Calculated properties

Within SevenNet-l3i5 (machine-learned potential), Cd2HgSSe2 (Cmc21) is found to have a frequency of the lowest Γ-point optical mode (negative values denote imaginary frequencies) of 29.22 cm⁻¹.
Rb2KInF6 (Fm-3m) was studied in r²SCAN, where its DOS effective mass md* of the conduction band equals 0.56 mₑ, its electron effective density of states (Nc) at room temperature equals 1e+19 cm^-3, its gap to the next-higher conduction band equals 3.29 eV, its valence-band hole effective mass equals 3.3 mₑ, its valence-band density-of-states effective mass equals 19 mₑ and its effective density of states in the valence band at room temperature equals 2e+21 cm^-3.
PbPr₂Zn₅ (Cmcm, no. 63) was studied in r²SCAN, where its λ at the reflectance dip equals 610 nm and its dip reflectance equals 49 %.
Within r²SCAN, MgZr2Ni2 (P4/mbm) is found to have a shear modulus G of 48.4 GPa, a Young's modulus E of 128 GPa, a Poisson's coefficient ν of 0.32, a density of 6.30 g/cm³, an inverse volume compressibility of 118 GPa and a universal anisotropy factor AU of 0.31.
BCo (F-43m, no. 216) was studied in HSE, where its calculated E_gap equals 0.74 eV. Experiment gives BCo (Pnma) a band gap of 0 eV (a metal, no gap).
Within r2SCAN+rVV10, Br₆Cs₃Sb (P4₂/m, no. 84) is found to have a heat of formation of -1.56 eV/atom.
Within r2SCAN+rVV10, AgPtTe₄ (C2/m, no. 12) is found to have a density of 8.78 g/cm³.
Cs4CdSb2 (R-3m) was studied in HSE, where its calculated E_gap equals 1.36 eV.